Calculated properties

Calculations on In2Zr3Te6 (C2/m, No. 12) with r2SCAN+rVV10 yield a PDOS(E_F) of indium 5s orbitals per eV per atom of In of 0.054, a PDOS(E_F) of indium 5p orbitals per eV per atom of In of 0.086, a PDOS(E_F) of zirconium 4d orbitals per eV per atom of Zr of 1.25, a PDOS(E_F) of tellurium 5s orbitals per eV per atom of Te of 0.009 and a PDOS(E_F) of tellurium 5p orbitals per eV per atom of Te of 0.11. With r2SCAN, we obtain for RbNaMgBr2Cl2 (Pmc21, No. 26) an enthalpy of formation of -1.99 eV/atom. With r2SCAN, we obtain for Na2LuMoO4(PO4) (Ibca, No. 73) a mean Na Bader volume of 9.7 Å3, a mean Lu Bader volume of 11.2 Å3, a mean Mo Bader volume of 11.2 Å3, a mean P Bader volume of 2.7 Å3 and a mean O Bader volume of 17.0 Å3. Calculations on substitutional N on the Sb site in half-Heusler ScNiSb (in the growth environment that most promotes this defect) with r2SCAN with HSE06 band edges yield an energy of formation for net charge 0 with the electron chemical potential at the VBM of 5.57 eV, an energy of formation for net charge -1 with the electron chemical potential at the VBM of 5.59 eV and an energy of formation for net charge -2 with the electron chemical potential at the VBM of 5.99 eV. Calculations on Sr2FeHfO6 (Fm-3m) with r2SCAN+U yield an atomic volume of 12.6 Å³/atom. With r2SCAN+rVV10, we obtain for Cu2Sn3Cl8 (C2/m, No. 12) an energy above hull (E_hull) of 79 meV atom⁻¹, a cohesive energy E_c of 3.20 eV/atom, a volumetric mass density of 3.77 g/cm³ and a formation energy E_f calculated with spin–orbit coupling (SOC) of -0.952 eV/atom. With LDA, we obtain for CClN (I4mm) a calculated bandgap energy of 4.80 eV. Calculations on Zr4NbN5 (I4/m, No. 87) with r2SCAN yield a magnetization M of 0.00 μ_B/atom. Calculations on β-AgAlO2 (T/K = 300) with r2SCAN yield a frequency below which phonons contribute 50% of κ_L of 56 cm⁻¹ and a frequency below which phonons contribute 90% of κ_L of 412 cm⁻¹. With r2SCAN, we obtain for TbCo2Ge2 (I4/mmm, No. 139) a 5d orbital population per Tb atom (occupied states) of 2.2, an occupied Tb 5d band centre relative to E_F of -2.83 eV, a 3d orbital population per Co atom (occupied states) of 7.9, an occupied Co 3d band centre relative to E_F of -1.92 eV, a 4s orbital population per Ge atom (occupied states) of 1.4 and an occupied Ge 4s band centre relative to E_F of -9.42 eV. With r2SCAN, we obtain for Pd8Sn3 (C2/m, No. 12) (under uniaxial strain of +3% in the [100] direction) a calculated bandgap energy of 0.00 eV. With r2SCAN+SOC, we obtain for Na4CuNCl2 (Immm) an enthalpy of formation of -1.03 eV/atom.